r2SCAN+rVV10 predicts that Ag2CdS4Si (Pmn21, orthorhombic) has a unit cell volume of 349.9 Å³, a number of atoms in the cell of 16 and a volume per atom of 21.87 Å³. r2SCAN+SOC predicts that HSnTi3 (Pm-3m, cubic) has a unit cell volume (5 atoms) of 72.04 Å³. MACE-MPA-0 (machine-learned potential) gives MAX-phase niobium gallium carbide a unit cell volume (Z = 2) of 118.2 Å³. DFT-PBEsol predicts that potassium lanthanum sulfide (R-3m, rhombohedral) has a unit cell volume (hexagonal axes, Z = 3) of 338.2 Å³. DFT-r2SCAN gives Hf2VCo3 (R-3m) a unit cell volume (hexagonal axes) of 248.6 Å³ and a number of formula units Z of 3. r2SCAN+rVV10 predicts that MnNiSSe (Pmm2, orthorhombic) has a unit cell volume (4 atoms) of 68.55 Å³ and a volume per atom of 17.14 Å³. MACE-MPA-0 (machine-learned potential) predicts that Ir2NbTa (P4/mmm, tetragonal) has a unit cell volume of 64.77 Å³ and a number of formula units Z of 1. DFT-r2SCAN predicts that Pd2AgCu3 (P4/mmm) has a unit cell volume of 81.47 Å³ and a number of atoms in the cell of 6. MACE-MPA-0 (machine-learned potential) predicts that MgSc2In (Pmmm) has a unit cell volume of 91.85 Å³ and a number of atoms in the cell of 4. r2SCAN+rVV10 predicts that lithium cobalt dioxide (Fd-3m, cubic) has a unit cell volume of 501.1 Å³ and a number of formula units Z of 16. SevenNet-0+D3(BJ) (machine-learned potential) predicts that InN4ScY2 (R3m, rhombohedral) has a unit cell volume (hexagonal axes) of 315.8 Å³, a number of atoms in the cell of 24 and a volume per atom of 13.16 Å³. DFT-r2SCAN gives Pt2Ta (I4/mmm, tetragonal) a unit cell volume (Z = 2) of 96.92 Å³. DFT-HSE06 predicts that Ga6LaNi3Pt (Amm2, orthorhombic) has a unit cell volume (Z = 2) of 343.6 Å³. DFT-PBEsol gives AuCd-type MoPt a unit cell volume (Z = 2) of 59.50 Å³. r2SCAN+U predicts that LiCo3Ge2O8 (C2/m) has a unit cell volume of 278.9 Å³ and a number of formula units Z of 2. PBE+rVV10L gives L10 FeNi (P4/mmm, tetragonal) a unit cell volume (Z = 1) of 22.37 Å³. DFT-r2SCAN predicts that Ba2IrO6Sc (I4/mmm, tetragonal) has a unit cell volume of 272.2 Å³ and a number of formula units Z of 2. r2SCAN+D3(BJ) predicts that Se4Sr5Te (I4/m, tetragonal) has a unit cell volume of 633.2 Å³ and a number of formula units Z of 2. PET-MAD-S 1.6+D3(BJ) (machine-learned potential) gives AlB7P8 (Pmm2, orthorhombic) a unit cell volume of 271.1 Å³ and a number of atoms in the cell of 16. SG4 predicts that AlC2GaLu2 (Pm, monoclinic) has a unit cell volume of 88.86 Å³ and a number of formula units Z of 1. HSE12s gives RuPt2Zn (P4/mmm) a unit cell volume of 56.99 Å³ and a number of formula units Z of 1. EAM (force field) predicts that Co2Mo (Fd-3m, cubic) has a unit cell volume of 313.0 Å³, a number of formula units Z of 8 and a volume per atom of 13.04 Å³. DFT-r2SCAN predicts that HfN4Sc4 (R-3m, rhombohedral) has a unit cell volume (hexagonal axes) of 349.1 Å³ and a number of formula units Z of 3. DFT-HSE06 gives Zr8FeNiCo2 (P422) a unit cell volume of 220.8 Å³ and a number of atoms in the cell of 12.